[r²SCAN] MnPtZr [P4/nmm] (remark: not the ground state): total spin moment = 4.56 μB per formula unit
[r²SCAN] NiPtTi2 [Pmmn] (remark: the magnetic order is undecided): total spin moment = 0.00 μB per formula unit
[HSE06] Co3Fe [Pm-3m]: total spin moment = 8.72 μB per formula unit
[PBE0] rubidium hexafluorobismuthate [Fm-3m]: total spin moment = 0.00 μB per formula unit
[r2SCAN+rVV10] Al2N2Ti3 [R-3m]: total spin moment = 0.00 μB per formula unit
[r²SCAN] BaF6Mg2 [P4/mmm]: total spin moment = 0.00 μB per formula unit
[r²SCAN] Au2O3Sn [P212121]: total spin moment = 0.00 μB per formula unit
[r2SCAN+rVV10] cadmium monochloride [Cmc21]: total spin moment = 0.00 μB per formula unit
[HSE06] CrS4Zn2 [P1] (remark: not the ground state): total spin moment = 1.00 μB per formula unit
[HSEsol] CuGaMg2Se4 [I-42m]: total spin moment = 0.00 μB per formula unit
[r²SCAN] AsMg2Pd [Fm-3m]: total spin moment = 0.00 μB per formula unit
[PBEsol+SOC] AlNi5Pt6 [C2/m] (remark: doubtful: the run may have ended in a false, metastable or unconverged electronic or spin state): total spin moment = 3.14 μB per formula unit
[r²SCAN] CoCu [R-3m]: total spin moment = 0.00 μB per formula unit
[PBEsol] CrNiTe2 [R3m] (remark: another spin order may be lower): total spin moment = 2.82 μB per formula unit
[r²SCAN] AlGa7P8 [F-43m]: total spin moment = 0.00 μB per formula unit
[LAK] pyrite-type NiSe2 [Pa-3] (remark: in its own antiferromagnetic order): total spin moment = 0.00 μB per formula unit
[r2SCAN+rVV10] MgZnTe2 [I-42d]: total spin moment = 0.00 μB per formula unit
[r2SCAN+rVV10] CeCsS3Zn [Cmcm]: total spin moment = 0.00 μB per formula unit
[r2SCAN+rVV10] GePbTe2 [R3m]: total spin moment = 0.00 μB per formula unit
[r²SCAN] Al5Cu3MnNi4Ti [R3m] (remark: the magnetic order is undecided): total spin moment = 3.58 μB per formula unit
[r2SCAN+rVV10] BaCaSn [P4/nmm]: total spin moment = 0.00 μB per formula unit
[r²SCAN] MgSe5Zn4 [P3m1]: total spin moment = 0.00 μB per formula unit
[r²SCAN] Si4TiW [P4/mmm]: total spin moment = 0.00 μB per formula unit
[rVV10] Pt2Se10SnV2 [Cm] (remark: another spin order may be lower): total spin moment = 2.38 μB per formula unit